With r²SCAN, we obtain for TiPd<sub>2</sub>Pt intermetallic (space group Cmcm, orthorhombic) an energy above hull of 16 meV/atom, a cohesive energy of 5.40 eV/atom, a states at Fermi level of 0.30 per eV per atom, an unenhanced Sommerfeld coefficient of 2.84 mJ/(mol K²), a density of 12.73 g/cm³ and a formation energy with spin-orbit coupling of -0.748 eV/atom. Calculations on Ti<sub>4</sub>Mo<sub>3</sub> intermetallic (space group C2/m, monoclinic) with r²SCAN yield an energy above hull of 9 meV/atom, a cohesive energy of 5.19 eV/atom, a states at Fermi level of 1.15 per eV per atom, an unenhanced Sommerfeld coefficient of 18.97 mJ/(mol K²) and a density of 7.07 g/cm³. Calculations on VO (vanadium monoxide) (space group R-3m, rhombohedral) with PBEsol+DMFT yield an electronic heat capacity coefficient γ of 6.248 mJ/(mol K²). Calculations on Nb<sub>2</sub>Co<sub>2</sub>In intermetallic (space group P4/mbm, tetragonal) with PBEsol+DMFT yield an electronic heat capacity coefficient γ of 12.640 mJ/(mol K²). With r²SCAN, we obtain for Mg<sub>2</sub>Cu<sub>4</sub>Ga<sub>3</sub> intermetallic (space group Cmce, orthorhombic) an energy above hull of 47 meV/atom, a cohesive energy of 3.22 eV/atom, a states at Fermi level of 0.33 per eV per atom, an unenhanced Sommerfeld coefficient of 7.02 mJ/(mol K²) and a density of 6.32 g/cm³. With r²SCAN, we obtain for Ti<sub>2</sub>Nb<sub>3</sub>Pd intermetallic (space group P-1, triclinic) an energy above hull of 92 meV/atom, a cohesive energy of 5.59 eV/atom, a states at Fermi level of 0.89 per eV per atom, an unenhanced Sommerfeld coefficient of 12.60 mJ/(mol K²) and a density of 7.85 g/cm³. Calculations on BaHfN<sub>2</sub> (barium hafnium nitride) (space group P4/nmm, tetragonal) with r2SCAN, harmonic yield a ratio of the lowest phonon gap's upper edge to its lower (1 if there is no gap) by r2SCAN of 1, a zero-point energy by r2SCAN of 52.9 meV per atom and a vibrational entropy at 298 K by r2SCAN of 108.4 J/(mol K). With r²SCAN, we obtain for Ti<sub>2</sub>AuSn intermetallic (space group P4/mmm, tetragonal) an energy above hull of 0.0 meV/atom, a cohesive energy of 4.46 eV/atom, a states at Fermi level of 0.33 per eV per atom, an unenhanced Sommerfeld coefficient of 3.08 mJ/(mol K²), a density of 9.48 g/cm³ and a formation energy with spin-orbit coupling of -0.464 eV/atom.